First-principles data

## SrCuMnS3 (P2_1/m)
DFT-r2SCAN results
mean Bader basin volume V_Bader of Sr: 18.5 Å³
mean Bader basin volume V_Bader of Cu: 11.9 Å³
mean Bader basin volume V_Bader of Mn: 10.5 Å³
mean Bader basin volume V_Bader of S: 25.9 Å³

## TaCoAs (Pnma)
DFT-r2SCAN results
mean Bader basin volume V_Bader of Ta: 14.0 Å³
mean Bader basin volume V_Bader of Co: 11.3 Å³
mean Bader basin volume V_Bader of As: 16.0 Å³

## YMgZr2 (P4mm)
DFT-r2SCAN results
mean Bader basin volume V_Bader of Y: 22.9 Å³
mean Bader basin volume V_Bader of Mg: 19.1 Å³
mean Bader basin volume V_Bader of Zr: 29.6 Å³

## K2BaCd2O4 (C2/m)
DFT-r2SCAN results
mean Bader basin volume V_Bader of K: 21.0 Å³
mean Bader basin volume V_Bader of Ba: 23.8 Å³
mean Bader basin volume V_Bader of Cd: 21.7 Å³
mean Bader basin volume V_Bader of O: 17.1 Å³

## Rb2AgVSe4 (Fddd)
r2SCAN+rVV10 results
mean Bader basin volume V_Bader of Rb: 28.3 Å³
mean Bader basin volume V_Bader of Ag: 22.7 Å³
mean Bader basin volume V_Bader of V: 10.6 Å³
mean Bader basin volume V_Bader of Se: 37.7 Å³

## Lu3HgN (Pm-3m)
DFT-r2SCAN results
mean Bader basin volume V_Bader of Lu: 15.7 Å³
mean Bader basin volume V_Bader of Hg: 38.8 Å³
mean Bader basin volume V_Bader of N: 14.0 Å³

## C8H12FeKN8 (C2/c)
r2SCAN+rVV10 results
mean Bader basin volume V_Bader of K: 21.1 Å³
mean Bader basin volume V_Bader of Fe: 7.8 Å³
mean Bader basin volume V_Bader of C: 10.5 Å³
mean Bader basin volume V_Bader of N: 19.6 Å³
mean Bader basin volume V_Bader of H: 4.6 Å³

## C14H14B2CuN2O8S4 (P-1)
r2SCAN+rVV10 results
mean Bader basin volume V_Bader of N: 13.0 Å³
mean Bader basin volume V_Bader of H: 4.2 Å³
mean Bader basin volume V_Bader of Cu: 11.8 Å³
mean Bader basin volume V_Bader of B: 2.0 Å³
mean Bader basin volume V_Bader of C: 9.6 Å³
mean Bader basin volume V_Bader of O: 18.1 Å³

## La2Pd4InSi3 (P-4m2)
DFT-r2SCAN results
mean Bader basin volume V_Bader of La: 21.2 Å³
mean Bader basin volume V_Bader of Pd: 20.7 Å³
mean Bader basin volume V_Bader of In: 18.5 Å³
mean Bader basin volume V_Bader of Si: 16.7 Å³

## Ba2MgIn (Cmcm)
DFT-r2SCAN results
mean Bader basin volume V_Bader of Ba: 34.9 Å³
mean Bader basin volume V_Bader of Mg: 25.6 Å³
mean Bader basin volume V_Bader of In: 59.5 Å³

## MnPd6Sb2 (C2/m)
DFT-r2SCAN results
mean Bader basin volume V_Bader of Mn: 11.2 Å³
mean Bader basin volume V_Bader of Pd: 16.6 Å³
mean Bader basin volume V_Bader of Sb: 17.9 Å³

## Cs2GeO3 (P21/c)
DFT-r2SCAN results
mean Bader basin volume V_Bader of Cs: 35.9 Å³
mean Bader basin volume V_Bader of Ge: 8.5 Å³
mean Bader basin volume V_Bader of O: 18.4 Å³

## Rb2BiPuO6 (Fm-3m)
r2SCAN+U results
mean Bader basin volume V_Bader of Rb: 22.6 Å³
mean Bader basin volume V_Bader of Bi: 16.9 Å³
mean Bader basin volume V_Bader of Pu: 13.1 Å³
mean Bader basin volume V_Bader of O: 14.7 Å³

## ZrZn2 (P6/mmm)
DFT-r2SCAN results
mean Bader basin volume V_Bader of Zr: 15.8 Å³
mean Bader basin volume V_Bader of Zn: 17.6 Å³

## C12H12ClN3O5 (P-1)
r2SCAN+rVV10 results
mean Bader basin volume V_Bader of C: 8.9 Å³
mean Bader basin volume V_Bader of H: 5.7 Å³
mean Bader basin volume V_Bader of O: 15.7 Å³
mean Bader basin volume V_Bader of N: 10.4 Å³
mean Bader basin volume V_Bader of Cl: 30.6 Å³

## SiP4H8 (P2_1/c)
r2SCAN+rVV10 results
mean Bader basin volume V_Bader of Si: 9.3 Å³
mean Bader basin volume V_Bader of P: 25.0 Å³
mean Bader basin volume V_Bader of H: 10.0 Å³

## ordered TiTa0.8Nb0.2 (C2/m)
DFT-r2SCAN results
mean Bader basin volume V_Bader of Ti: 13.5 Å³
mean Bader basin volume V_Bader of Ta: 22.5 Å³
mean Bader basin volume V_Bader of Nb: 19.6 Å³

## CaLaSeS (R3m)
r2SCAN+rVV10 results
mean Bader basin volume V_Bader of Ca: 13.6 Å³
mean Bader basin volume V_Bader of La: 23.0 Å³
mean Bader basin volume V_Bader of Se: 34.3 Å³
mean Bader basin volume V_Bader of S: 30.8 Å³

## PdRuF6 (P-31c)
DFT-r2SCAN results
mean Bader basin volume V_Bader of Pd: 14.8 Å³
mean Bader basin volume V_Bader of Ru: 10.4 Å³
mean Bader basin volume V_Bader of F: 13.1 Å³

## Bi2Mo3O10(TeO3)2 (C2/c)
DFT-r2SCAN results
mean Bader basin volume V_Bader of Bi: 17.0 Å³
mean Bader basin volume V_Bader of Mo: 9.0 Å³
mean Bader basin volume V_Bader of Te: 19.0 Å³
mean Bader basin volume V_Bader of O: 13.8 Å³

## Fe5Ga (Cmmm)
DFT-r2SCAN results
mean Bader basin volume V_Bader of Fe: 11.9 Å³
mean Bader basin volume V_Bader of Ga: 13.2 Å³

## CdI2-type TiCl2 (P-3m1)
r2SCAN+U+rVV10 results
mean Bader basin volume V_Bader of Ti: 11.7 Å³
mean Bader basin volume V_Bader of Cl: 28.6 Å³

## ordered La3SbTe1.5S0.5 (C2/m)
r2SCAN+rVV10 results
mean Bader basin volume V_Bader of La: 24.5 Å³
mean Bader basin volume V_Bader of Sb: 42.7 Å³
mean Bader basin volume V_Bader of Te: 43.2 Å³
mean Bader basin volume V_Bader of S: 30.5 Å³

## C13H12F3NO2 (P2_1)
r2SCAN+rVV10 results
mean Bader basin volume V_Bader of C: 8.9 Å³
mean Bader basin volume V_Bader of H: 6.2 Å³
mean Bader basin volume V_Bader of O: 16.0 Å³
mean Bader basin volume V_Bader of N: 16.3 Å³
mean Bader basin volume V_Bader of F: 15.1 Å³